r2SCAN gives La2AgGa7 [P-4m2] a number of 4s electrons per gallium atom in filled states of 1.0, a centre of gravity of the occupied Ga 4s states with respect to the Fermi energy of -7.10 eV, a number of 4p electrons per gallium atom in filled states of 2.1 and a centre of gravity of the occupied Ga 4p states with respect to the Fermi energy of -3.67 eV.
r2SCAN gives tetragonal BaGd$_{2}$PtO$_{5}$ [P4/mbm, tetragonal] a number of 5d electrons per platinum atom in filled states of 8.3, a barycentre of the filled part of the Pt 5d band referenced to the valence band edge E$_{v}$ of -2.56 eV, a number of 2p electrons per oxygen atom in filled states of 5.0 and a barycentre of the filled part of the O 2p band referenced to the valence band edge E$_{v}$ of -3.02 eV.
r2SCAN+rVV10 predicts that C8H22Al2F2N2O8P2 [P-1] has a number of 2p electrons per carbon atom in filled states of 3.1, a barycentre of the filled part of the C 2p band referenced to the valence band edge E$_{v}$ of -3.48 eV, a number of 3p electrons per phosphorus atom in filled states of 1.1, a barycentre of the filled part of the P 3p band referenced to the valence band edge E$_{v}$ of -4.95 eV, a number of 2p electrons per oxygen atom in filled states of 5.1 and a barycentre of the filled part of the O 2p band referenced to the valence band edge E$_{v}$ of -2.54 eV.
r2SCAN gives orthorhombic Mn$_{2}$Ga [Pnma, orthorhombic] a number of 3d electrons per manganese atom in filled states of 5.6, a centre of gravity of the occupied Mn 3d states with respect to the Fermi energy of -2.86 eV, a number of 4s electrons per gallium atom in filled states of 1.3, a centre of gravity of the occupied Ga 4s states with respect to the Fermi energy of -7.06 eV, a number of 4p electrons per gallium atom in filled states of 2.8 and a centre of gravity of the occupied Ga 4p states with respect to the Fermi energy of -3.31 eV.
r2SCAN gives cubic LaYCuAg [F-43m, cubic] a number of 5d electrons per lanthanum atom in filled states of 2.5, a centre of gravity of the occupied La 5d states with respect to the Fermi energy of -1.86 eV, a number of 4f electrons per lanthanum atom in filled states of 0.2, a centre of gravity of the occupied La 4f states with respect to the Fermi energy of -1.51 eV, a number of 4d electrons per yttrium atom in filled states of 2.0 and a centre of gravity of the occupied Y 4d states with respect to the Fermi energy of -1.76 eV.
r2SCAN+rVV10 predicts that C5H7N3O2 [P-1] has a number of 2p electrons per nitrogen atom in filled states of 3.1 and a barycentre of the filled part of the N 2p band referenced to the valence band edge E$_{v}$ of -3.62 eV.
r2SCAN+U predicts that Na2Co(CO3)(SO4) [P21] has a number of 3d electrons per cobalt atom in filled states of 7.2, a barycentre of the filled part of the Co 3d band referenced to the valence band edge E$_{v}$ of -2.82 eV, a number of 2p electrons per carbon atom in filled states of 1.4, a barycentre of the filled part of the C 2p band referenced to the valence band edge E$_{v}$ of -6.07 eV, a number of 3p electrons per sulfur atom in filled states of 1.2 and a barycentre of the filled part of the S 3p band referenced to the valence band edge E$_{v}$ of -7.71 eV.
r2SCAN predicts that triclinic Y$_{13}$Ag$_{2}$ [P-1, triclinic] has a number of 4d electrons per yttrium atom in filled states of 2.1, a centre of gravity of the occupied Y 4d states with respect to the Fermi energy of -0.95 eV, a number of 4d electrons per silver atom in filled states of 9.7 and a centre of gravity of the occupied Ag 4d states with respect to the Fermi energy of -5.00 eV.
r2SCAN predicts that Sc8Zr4In [C2/m] has a number of 5p electrons per indium atom in filled states of 2.6 and a centre of gravity of the occupied In 5p states with respect to the Fermi energy of -2.17 eV.
r2SCAN+U predicts that monoclinic Ca$_{3}$LaMn$_{4}$O$_{12}$ [Pm, monoclinic] has a number of 2p electrons per oxygen atom in filled states of 5.0 and a centre of gravity of the occupied O 2p states with respect to the Fermi energy of -3.46 eV.
r2SCAN+rVV10 predicts that monoclinic LiSn(NH$_{2}$)$_{3}$ [P2$_{1}$/c, monoclinic] has a number of 1s electrons per hydrogen atom in filled states of 0.4 and a barycentre of the filled part of the H 1s band referenced to the valence band edge E$_{v}$ of -6.43 eV.
r2SCAN+rVV10 predicts that Rb2BiTe2 [Cmc21] has a number of 4p electrons per rubidium atom in filled states of 6.0, a barycentre of the filled part of the Rb 4p band referenced to the valence band edge E$_{v}$ of -11.35 eV, a number of 6s electrons per bismuth atom in filled states of 1.9, a barycentre of the filled part of the Bi 6s band referenced to the valence band edge E$_{v}$ of -10.34 eV, a number of 6p electrons per bismuth atom in filled states of 2.9 and a number of 5s electrons per tellurium atom in filled states of 1.8.